## ScAg₄Al (F-43m)
OFR2 results
cell volume V: 434.8 Å³
number of formula units Z: 4
volume per atom: 18.12 Å³

## TaNb₅Ir₂ (I4/mmm)
PET-OMat-S (machine-learned potential) results
cell volume V (16 atoms): 277.7 Å³